Simulation summary

According to HSE06 hybrid DFT, TaGaSi [Cmcm, orthorhombic] has a unit-cell volume (Z = 4) of 182.9 Å³.
At the r2SCAN meta-GGA level, Heusler YAu2In [Fm-3m] shows a unit-cell volume (16 atoms) of 335.8 Å³ and a volume per atom of 20.99 Å³.
At the BEEF-vdW level, Ba2Ag2Cu2SeS3 [Cm] shows a unit-cell volume of 471.9 Å³ and a number of formula units Z of 2.
According to r2SCAN meta-GGA, Zn4STe3 [R3m] has a unit-cell volume (hexagonal axes, 24 atoms) of 629.6 Å³ and a volume per atom of 26.23 Å³.
At the rev-vdW-DF2 level, fcc gold shows a unit-cell volume of 70.28 Å³, a number of atoms in the cell of 4 and a volume per atom of 17.57 Å³.
At the r2SCAN meta-GGA level, Zr5TaGe4 [P4/m] shows a unit-cell volume (10 atoms) of 189.3 Å³ and a volume per atom of 18.93 Å³.
At the rVV10 level, Ga$_2$Te$_3$ (gallium(III) telluride) [C2/m, monoclinic] shows a unit-cell volume of 646.7 Å³ and a number of formula units Z of 4.
At the r2SCAN meta-GGA level, KGeP [P3m1, trigonal] shows a unit-cell volume (Z = 1) of 75.70 Å³.
According to r2SCAN meta-GGA, C15 ScIr$_2$ has a unit-cell volume (Z = 8) of 399.6 Å³.
At the PET-OMat-S (machine-learned potential) level, Ta$_2$As$_2$P [Cm, monoclinic] shows a unit-cell volume (Z = 4) of 367.4 Å³ and a volume per atom of 18.37 Å³.
According to r2SCAN meta-GGA, Li3AgSe2 [Ibam] has a unit-cell volume of 474.0 Å³ and a number of formula units Z of 4.
According to WC, MgCdCu$_3$Al [P6$_3$mc, hexagonal] has a unit-cell volume (Z = 2) of 172.0 Å³.
At the PET-OMat-S (machine-learned potential) level, Rb4Al3InGa2 [Imm2] shows a unit-cell volume (20 atoms) of 661.2 Å³.
According to DFT (PBEsol), Sb4Se3Te3 [C2/m] has a unit-cell volume of 586.8 Å³ and a number of formula units Z of 2.
According to r2SCAN meta-GGA, Sc3In2N5 [R-3m] has a unit-cell volume (hexagonal axes, 30 atoms) of 356.2 Å³.
According to SevenNet-0 (machine-learned potential), Li$_3$P (lithium phosphide) [Fm$\bar{3}$m, cubic] has a unit-cell volume (16 atoms) of 211.1 Å³.
According to PBE+D3, Cs [Fm-3m] has a unit-cell volume of 442.3 Å³ and a number of atoms in the cell of 4.
According to DFT (PBEsol), ScIn3N4 [P-43m] has a unit-cell volume of 121.1 Å³ and a number of formula units Z of 1.
According to TPSS, Hg$_2$Sn$_2$S$_3$Te [P4mm, tetragonal] has a unit-cell volume of 202.9 Å³, a number of formula units Z of 1 and a volume per atom of 25.37 Å³.
According to r2SCAN+U, FeO (iron(II) oxide) [P4$_2$/m, tetragonal] has a unit-cell volume (Z = 8) of 182.4 Å³.
According to DFT (PBEsol), YScAg4 [P4/mmm] has a unit-cell volume (6 atoms) of 115.5 Å³.
At the PET-OMat-S (machine-learned potential) level, TaVN$_2$ [Imm2, orthorhombic] shows a unit-cell volume of 78.82 Å³ and a number of formula units Z of 2.
At the DFT-LDA level, fcc iridium shows a unit-cell volume of 55.43 Å³ and a number of atoms in the cell of 4.
At the r2SCAN meta-GGA level, TiRh$_4$In$_3$ [I4/mmm, tetragonal] shows a unit-cell volume of 255.8 Å³, a number of formula units Z of 2 and a volume per atom of 15.99 Å³.
According to HSE06+D3, Li2ThP2 [P-3m1] has a unit-cell volume of 96.75 Å³ and a number of atoms in the cell of 5.
At the PET-OMat-S (machine-learned potential) level, NiTi [P31m, trigonal] shows a unit-cell volume (18 atoms) of 244.1 Å³ and a volume per atom of 13.56 Å³.
At the PET-MAD-S 1.6 (machine-learned potential) level, PbSi$_5$Ge$_4$C$_2$ [Cm, monoclinic] shows a unit-cell volume (Z = 2) of 448.1 Å³.
At the HISS level, TaW3Cu2 [Cmmm] shows a unit-cell volume of 179.4 Å³, a number of atoms in the cell of 12 and a volume per atom of 14.95 Å³.
According to r2SCAN meta-GGA, CsK$_2$CuO$_2$ [I4/mmm, tetragonal] has a unit-cell volume (Z = 2) of 268.6 Å³.
According to r2SCAN+D3(BJ), Mo$_2$SSe$_2$Te [Cm, monoclinic] has a unit-cell volume of 502.5 Å³ and a number of formula units Z of 4.
According to r2SCAN+rVV10, Rb$_3$Sb$_2$Br$_9$ [P$\bar{3}$m1, trigonal] has a unit-cell volume of 497.4 Å³ and a number of atoms in the cell of 14.
According to r2SCAN+rVV10, CaBe$_2$As$_2$ [P$\bar{3}$m1, trigonal] has a unit-cell volume of 87.45 Å³ and a number of atoms in the cell of 5.